Q: What does r²SCAN give for the 121Sb Mössbauer spectrum of Sn$_{3}$Ir$_{4}$Sr$_{2}$Sb in P$\bar{4}$m2?
A: The Sb isomer shift δ (vs. InSb) is 1.82 mm/s, the Sb quadrupole interaction eQV_zz is 4.79 mm/s, the principal component of the electric field gradient at the antimony site is -10.9 ×10²¹ V/m² and the EFG asymmetry parameter η at the Sb site is 0.00.

Q: What does DFT-LDA give for GaScCdSe$_{2}$Te$_{2}$ in C2 (remark: doubtful: it includes the strain energy of another functional's geometry)?
A: The ΔH$_{f}$ is -0.6 eV/atom.

Q: What does r²SCAN give for AgInS$_{2}$ (silver indium sulfide) in R$\bar{3}$m (temperature: 300 K)?
A: The cutoff frequency for 50% of the phonon heat transport in 100 nm grains is 70 cm^-1 and the cutoff frequency for 90% of the phonon heat transport in 100 nm grains is 192 cm^-1.

Q: What does r²SCAN give for Co$_{3}$DyP$_{2}$ in Pmmn?
A: The net magnetic moment excluding 4f moments is 1.12 μB per formula unit, the magnetization excluding 4f moments is 0.17 T and the spin polarization P at E$_{F}$ (%, excl. 4f moments) is 22.

Q: What does r²SCAN give for AuPtTi in P4/nmm?
A: The unscreened plasma energy of the conduction electrons is 3.93 eV, the smallest principal Drude plasma energy ħω_p is 2.98 eV, the lowest plasmon energy is 11.82 eV, the absorptance averaged over the solar spectrum in the opaque limit is 49 %, the luminous transmittance T$_{lum}$ for a 10 nm thin film is 17 % and the width of the photon-energy range with hyperbolic dispersion is 0.00 eV.

Task: estimate the r²SCAN result for the 99Ru Mössbauer spectrum of ScHfFeRu in P4mm.
Answer: δ$_{IS}$ (Ru, rel. to Ru metal) -0.06 mm/s and EFG asymmetry parameter η at the Ru site 0.00

Q: What does spin-polarised G0W0 from HSE06 (with r²SCAN+U's spin-orbit coupling added) give for MoInO$_{3}$ in R3c (start: HSE06)?
A: The E$_{g}$ (HSE06+G0W0+SOC) is 1.69 eV, the conduction-band-edge exchange splitting ΔE$_{ex}$ (G₀W₀/HSE06 + SOC) is 0.24 eV and the energy of the lowest unoccupied d state above the CBM (G0W0 on HSE06, with SOC) is 1.85 eV.

Task: estimate the HSE result for Ni on Si's site in amorphous Hf2Si2O5N2 (remark: this method failed its lab check in oxides; a learned potential made the glass).
Answer: site-to-site standard deviation of the ε(-1/-2) transition level relative to the valence band maximum 0.19 eV and site-to-site standard deviation of the ε(-2/-3) transition level relative to the valence band maximum 0.50 eV

Task: estimate the r²SCAN result for Ga$_{4}$AgPt$_{3}$Ba$_{2}$ in P$\bar{4}$m2.
Answer: principal component of the electric field gradient at the barium site -1.84 ×10²¹ V/m², EFG asymmetry parameter η at the Ba site 0.68, Ba quadrupolar coupling magnitude 10.5 MHz, highest nuclear quadrupole resonance frequency of barium 5.65 MHz, principal component of the electric field gradient at the silver site 10.8 ×10²¹ V/m² and EFG asymmetry parameter η at the Ag site 0.00

Task: estimate the r²SCAN result for Mo$_{2}$RuS$_{4}$ in P$\bar{1}$.
Answer: energy above the hull (EAH) 5 meV/atom, atomization energy per atom 5.03 eV/atom and ρ 5.11 g/cc

Q: What does PET-OMAD-S (machine-learned potential) give for NiSe$_{2}$ (nickel diselenide) in C2/m (+3.6% biaxial (001) strain at constant perpendicular cell length)?
A: The ΔE vs. the undeformed cell is 28.06 meV/atom and the avg. in-plane stress (+ = tension) is 6.689 GPa.

Q: What does r²SCAN + SOC give for BeHg$_{4}$Se$_{5}$ in I$\bar{4}$ (remark: The undoped crystal's own electrons and holes change the coefficient by 10 μV/K or more up to 10¹⁹ per cm³ at 300 K, up to 10¹⁹ at 600 K and up to 10²⁰ at 900 K, and the second set's often at heavier doping and lower temperature too. Those values, of which some even have their sign reversed, hang on the gap, and on giving electrons and holes the same relaxation time. r2SCAN usually makes a gap too narrow. HSE06 gives these bands a gap of 0.50 eV)?
A: The undoped thermopower at 300 K with ∇T along a is -116 μV K⁻¹, the undoped thermopower at 600 K with ∇T along a is -89 μV K⁻¹, the undoped thermopower at 900 K with ∇T along a is -78 μV K⁻¹, the intrinsic Seebeck coefficient along the c axis at 300 K is -119 μV K⁻¹, the intrinsic Seebeck coefficient along the c axis at 600 K is -97 μV K⁻¹ and the intrinsic Seebeck coefficient along the c axis at 900 K is -88 μV K⁻¹.

Q: What does r²SCAN+rVV10 give for MgTi$_{2}$O$_{5}$ (023) [Cmcm] deposited on Ta$_{3}$N$_{5}$ (023) [Cmcm]?
A: The work per unit area to separate the interface into two free surfaces is 2.48 J/m2, the shortest distance across the interface is 1.95 Å and the interface dipole potential is -0.70 eV.

Q: What does HSE give for Zn vacancy in amorphous InGaZnO4 (mean over sites) (remark: this method missed its lab check; a learned potential made the glass; often inside a band)?
A: The vertical trap level above the valence band edge for q = -1 → -2 is 2.78 eV and the vertical charge transition level below the CBM, charge -1 to -2 is -0.05 eV.

Q: What does r²SCAN+rVV10 give for Si$_{2}$N$_{2}$O (110) [Cmc2$_{1}$] deposited on Ru (0001) [P6$_{3}$/mmc] (remark: an idealized interface; this method failed its lab check)?
A: The clamped-ion inverse interface capacitance is -2.0 m²/F and the ΔEOT (frozen ions) is -0.7 Å.

Q: What does r²SCAN+U give for Na₄CoO₄ in P-1, No. 2?
A: The second-order elastic constant C$_{44}$ is 23.3 GPa, the second-order elastic constant C$_{55}$ is 27.9 GPa, the second-order elastic constant C$_{66}$ is 32.2 GPa, the second-order elastic constant C$_{14}$ is -2.3 GPa, the second-order elastic constant C$_{15}$ is 8.5 GPa and the second-order elastic constant C$_{16}$ is 1.1 GPa.

Task: estimate the r²SCAN-L result for fluorite-type In$_{2}$Pt (+1.2% equibiaxial strain in (111)).
Answer: theoretical band gap E$_{g}$ 0.0 eV

Task: estimate the rev-vdW-DF2 result for Sn$_{2}$HfS$_{5}$Se in Cm (under an applied pressure of 0.5 GPa).
Answer: V/N 23 A^3/atom

Q: What does r²SCAN+rVV10 give for U$_{2}$CrRb$_{2}$Se$_{6}$ in C2/m?
A: The principal component of the electric field gradient at the rubidium site is -5.35 ×10²¹ V/m², the EFG asymmetry parameter η at the Rb site is 0.16, the Rb quadrupolar coupling magnitude is 17.3 MHz, the highest nuclear quadrupole resonance frequency of rubidium is 8.66 MHz, the principal component of the electric field gradient at the chromium site is -0.75 ×10²¹ V/m² and the EFG asymmetry parameter η at the Cr site is 0.05.

Task: estimate the r²SCAN result for Cd$_{2}$CsF$_{6}$ in P$\bar{3}$1m.
Answer: luminous transmittance T$_{lum}$ for a 10 nm thin film 92 %, width of the photon-energy range with hyperbolic dispersion 0.22 eV and mean interband ε″ (800–2500 nm) 2.3

Task: estimate the r²SCAN and r²SCAN+rVV10 result for ThSe$_{2}$ (thorium diselenide) in Pnma.
Answer: highest LO frequency of the IR-active modes 231 cm^-1

Q: What does SCAN+rVV10 give for PdTe$_{2}$Br$_{6}$ in P$\bar{1}$?
A: The electron effective mass m* is 0.80 m_0.

Q: What does HSE give for Mn$_{3}$LaBa$_{4}$O$_{12}$ in R$\bar{3}$m?
A: The theoretical spin-resolved band gap (one channel) is 3.79 eV.

Q: What does r²SCAN give for Rb2Ga2Si3O10 in C2?
A: The energy above the hull (EAH) is 0.0 meV/atom, the atomization energy per atom is 5.57 eV/atom and the ρ is 3.52 g/cc.